Computed values

Formula & Symmetry & System & Functional & Result \\
\hline
Cs12K3Au4 & Im-3m & - & r²SCAN & bulk modulus 4 GPa \\
InSbS & #12 & hole transport & HSE06 with spin–orbit coupling & Seebeck coefficient at 600 K (doping 1e+18 per cm³) 564 μV/K; Seebeck coefficient at 600 K (doping 1e+19 per cm³) 367 μV/K; Seebeck coefficient at 600 K (doping 1e+20 per cm³) 181 μV/K; Seebeck coefficient at 600 K (doping 1e+21 per cm³) 59 μV/K \\